Simulation summary

CaRhSi2 (Cmcm)
functional: DFT (r2SCAN)
bare conduction-electron plasma energy Ep: 5.25 eV
lowest bare plasma energy over all polarisations: 3.66 eV
ħω of the lowest plasmon: 16.40 eV
plasmonic FOM (−Re ε/Im ε) at 633 nm: 0.38
solar absorptance of an opaque sample: 42 %
visible light transmittance of a 10 nm film: 42 %

SrPd2SbAs (I4/mmm)
functional: DFT (r2SCAN)
bare conduction-electron plasma energy Ep: 3.89 eV
lowest bare plasma energy over all polarisations: 2.07 eV
ħω of the lowest plasmon: 12.94 eV
plasmonic FOM (−Re ε/Im ε) at 633 nm: 0.25
solar absorptance of an opaque sample: 44 %
visible light transmittance of a 10 nm film: 42 %

La3Rh2Ge3 (Cmcm)
functional: DFT (r2SCAN)
bare conduction-electron plasma energy Ep: 2.54 eV
lowest bare plasma energy over all polarisations: 1.72 eV
ħω of the lowest plasmon: 14.04 eV
solar absorptance of an opaque sample: 47 %
visible light transmittance of a 10 nm film: 28 %
hyperbolic bandwidth: 0.00 eV

LaRhP (P2_13)
functional: DFT (r2SCAN)
bare conduction-electron plasma energy Ep: 1.62 eV
ħω of the lowest plasmon: 14.42 eV
solar absorptance of an opaque sample: 50 %
visible light transmittance of a 10 nm film: 22 %
interband ε2 averaged over 800–2500 nm: 25

LaPtGe3 (I4mm)
functional: DFT (r2SCAN)
bare conduction-electron plasma energy Ep: 4.67 eV
lowest bare plasma energy over all polarisations: 3.00 eV
ħω of the lowest plasmon: 15.45 eV
solar absorptance of an opaque sample: 42 %
visible light transmittance of a 10 nm film: 18 %
hyperbolic bandwidth: 0.00 eV

YMgPt2Ga2 (P-3m1)
functional: DFT (r2SCAN)
bare conduction-electron plasma energy Ep: 6.09 eV
lowest bare plasma energy over all polarisations: 5.54 eV
ħω of the lowest plasmon: 14.29 eV
plasmonic FOM (−Re ε/Im ε) at 633 nm: 0.79
solar absorptance of an opaque sample: 34 %
visible light transmittance of a 10 nm film: 47 %

Nb5Si4 (P6_3/mcm)
functional: DFT (r2SCAN)
bare conduction-electron plasma energy Ep: 3.33 eV
lowest bare plasma energy over all polarisations: 3.00 eV
ħω of the lowest plasmon: 20.17 eV
plasmonic FOM (−Re ε/Im ε) at 633 nm: 0.09
solar absorptance of an opaque sample: 40 %
visible light transmittance of a 10 nm film: 24 %

Ni7Sn (Fm-3m)
functional: DFT (r2SCAN)
bare conduction-electron plasma energy Ep: 3.90 eV
ħω of the lowest plasmon: 16.10 eV
plasmonic FOM (−Re ε/Im ε) at 633 nm: 0.44
solar absorptance of an opaque sample: 31 %
visible light transmittance of a 10 nm film: 24 %
interband ε2 averaged over 800–2500 nm: 63

Sr2Au4InGa3 (P-4m2)
functional: DFT (r2SCAN)
bare conduction-electron plasma energy Ep: 5.23 eV
lowest bare plasma energy over all polarisations: 3.84 eV
ħω of the lowest plasmon: 11.47 eV
plasmonic FOM (−Re ε/Im ε) at 633 nm: 0.66
solar absorptance of an opaque sample: 30 %
visible light transmittance of a 10 nm film: 27 %

AuTl2 (I4/mcm)
functional: DFT (r2SCAN)
bare conduction-electron plasma energy Ep: 5.26 eV
lowest bare plasma energy over all polarisations: 4.60 eV
ħω of the lowest plasmon: 9.99 eV
plasmonic FOM (−Re ε/Im ε) at 633 nm: 0.51
solar absorptance of an opaque sample: 29 %
visible light transmittance of a 10 nm film: 20 %

La3Mo2N6 (I4/mmm)
functional: DFT (r2SCAN)
bare conduction-electron plasma energy Ep: 3.62 eV
lowest bare plasma energy over all polarisations: 1.14 eV
ħω of the lowest plasmon: 13.20 eV
solar absorptance of an opaque sample: 57 %
visible light transmittance of a 10 nm film: 65 %
hyperbolic bandwidth: 0.00 eV

Ti2Ni3Si (P63/mmc)
functional: DFT (r2SCAN)
bare conduction-electron plasma energy Ep: 3.29 eV
lowest bare plasma energy over all polarisations: 2.71 eV
ħω of the lowest plasmon: 18.25 eV
solar absorptance of an opaque sample: 39 %
visible light transmittance of a 10 nm film: 18 %
hyperbolic bandwidth: 0.00 eV

MgHfZrIn (P4/nmm)
functional: DFT (r2SCAN)
bare conduction-electron plasma energy Ep: 2.87 eV
lowest bare plasma energy over all polarisations: 2.63 eV
ħω of the lowest plasmon: 14.05 eV
plasmonic FOM (−Re ε/Im ε) at 633 nm: 0.11
solar absorptance of an opaque sample: 39 %
visible light transmittance of a 10 nm film: 18 %

Sc2Pd5Ge (Pbam)
functional: DFT (r2SCAN)
bare conduction-electron plasma energy Ep: 2.94 eV
lowest bare plasma energy over all polarisations: 2.68 eV
ħω of the lowest plasmon: 10.72 eV
solar absorptance of an opaque sample: 46 %
visible light transmittance of a 10 nm film: 20 %
hyperbolic bandwidth: 0.00 eV

HoPdIn (P-62m)
functional: DFT (r2SCAN)
bare conduction-electron plasma energy Ep: 3.87 eV
lowest bare plasma energy over all polarisations: 3.03 eV
solar absorptance of an opaque sample: 44 %
visible light transmittance of a 10 nm film: 27 %
interband ε2 averaged over 800–2500 nm: 27

Y2NiIrZn (Imm2)
functional: DFT (r2SCAN)
bare conduction-electron plasma energy Ep: 3.32 eV
lowest bare plasma energy over all polarisations: 2.49 eV
ħω of the lowest plasmon: 13.18 eV
solar absorptance of an opaque sample: 43 %
visible light transmittance of a 10 nm film: 27 %
hyperbolic bandwidth: 0.00 eV